{"compound": "Ru2TiSi", "space_group": "Fm-3m", "method": "DFT-r2SCAN", "volume per atom [Å^3/atom]": 13.2}